| Compound | Space group | Theory | Result |
|---|---|---|---|
| NaAgI2 | R-3m | r2SCAN | unit-cell volume (hexagonal axes) 374.2 Å³; number of atoms in the cell 12; volume per atom 31.18 Å³ |
| rocksalt LaSb | Fm-3m | PBE | unit-cell volume 282.2 Å³; number of atoms in the cell 8 |
| LaMn2Ni3 | Cmmm | r2SCAN | unit-cell volume 188.2 Å³; number of formula units Z 2 |
| CsLaCdCl6 | P312 | HSE06 | unit-cell volume (Z = 1) 339.5 Å³; volume per atom 37.73 Å³ |
| Zr3HfCN3 | I4mm | r2SCAN | unit-cell volume (Z = 2) 195.1 Å³; volume per atom 12.20 Å³ |
| CuBiNCl | R3m | rev-vdW-DF2 | unit-cell volume (hexagonal axes) 211.8 Å³; number of formula units Z 3; volume per atom 17.65 Å³ |
| Mg5Al6O14 | P-1 | r2SCAN | unit-cell volume (Z = 2) 467.5 Å³ |
| OsSi2P4 | Cmc2_1 | r2SCAN | unit-cell volume 460.6 Å³; number of formula units Z 4 |
| Rb2GeS3 | C2/m | MACE-MPA-0+D3(BJ) (machine-learned potential) | unit-cell volume 731.3 Å³; number of atoms in the cell 24 |
| Sr2Eu2Pd7Sn9 | P-4m2 | PBE+U | unit-cell volume (20 atoms) 487.2 Å³; volume per atom 24.36 Å³ |
| Sb4Se3STe2 | Pm | r²SCAN+rVV10 | unit-cell volume 287.7 Å³; number of formula units Z 1 |
| CdGeTeO6 | P312 | r²SCAN+rVV10 | unit-cell volume (9 atoms) 106.4 Å³ |